At the r2SCAN+U level, Co3V2O8 (Cmc21) (at 300 K) shows a cubic forces at classical thermal displacements percent of harmonic of 16, a four phonon percent of heat carrying phonons scattering of 4 and a tunnelling percent of conductivity of 7.